Calculated properties

* monoclinic Ce2AlGe6 (space group C2/m, no. 12): r²SCAN bulk modulus B_0 73 GPa
* orthorhombic Cs2NpTe3 (space group Cmcm, no. 63): r2SCAN+rVV10 m_e* (DOS) 2.5 m₀, effective density of states for electrons at T = 300 K 9.9e+19 cm⁻³, splitting between the lowest CB and the next like-spin CB 0.11 eV, hole eff. mass 0.29 m₀, hole DOS mass m_dh 3.9 m₀, N_V (300 K) 2e+20 cm⁻³
* monoclinic Cu2Ga2STe3 (space group C2, no. 5): MS1 calculated bandgap 0.57 eV
* (11-1) monoclinic Ti5NbO12 surface (space group C2/m, no. 12), 3 O termination above 3 Ti: r²SCAN workfunction 5.28 eV
* Ac5Ta2O12 (space group C2/m): HSE calculated minimum direct band gap 1.76 eV
* beta-WB (space group Cmcm): r²SCAN lightness in the CIE L*a*b* color space 82, colour parameter a* 3, b* coordinate in CIELAB colour space 2, C* value in CIELAB color space 4
* monoclinic HfMoSb4 (space group Cm, no. 8): r²SCAN DOS(E_F) (with SOC) 0.08 per eV per atom
* monoclinic CoMn5O12 (space group C2/m, no. 12): r2SCAN+U+rVV10 a-axis hole mass m_h,a 3.7 m₀, b-axis hole mass m_h,b 3.8 m₀, effective mass of holes along c* 19 m₀
* monoclinic Pb6Se5 (space group C2/m, no. 12), free carriers (electrons): r2SCAN + SOC (remark: The undoped crystal's own electrons and holes change the coefficient by 10 μV/K or more up to 10²¹ per cm³ at 300 K, up to 10²¹ at 600 K and up to 10²¹ at 900 K, and the second set's often at heavier doping and lower temperature too. Those values hang on the overlap, and on giving electrons and holes the same relaxation time. r2SCAN can close a real gap. HSE06 gives these bands no gap) Seebeck coefficient S at T = 600 K and doping concentration 1e+18 cm⁻³ -14 μV/K, Seebeck coefficient S at T = 600 K and doping concentration 1e+19 cm⁻³ -15 μV/K, Seebeck coefficient S at T = 600 K and doping concentration 1e+20 cm⁻³ -23 μV/K, Seebeck coefficient S at T = 600 K and doping concentration 1e+21 cm⁻³ -44 μV/K
* LiSeO4 (space group P-1): r²SCAN (remark: doubtful) m_h* (harmonic average over directions) 5.393 m₀
* CdAlBiTe (space group R3m): r2SCAN+rVV10 and r2SCAN position of the strongest infrared absorption band 282 1/cm, integrated intensity of the strongest infrared absorption band 355 km/mol, total IR intensity 771 km/mol, highest polar longitudinal optical phonon frequency 312 1/cm
* cubic NaBa4Sb3O12 (space group Im-3m, no. 229), N dopant on an O site (N_O), site 12d at 0.25 0 0.5: HSE (+/0) level relative to the valence band maximum 1.19 eV, (+/0) level's depth below the conduction band minimum 2.39 eV, (0/-) level relative to the valence band maximum 1.92 eV, (0/-) level's depth below the conduction band minimum 1.66 eV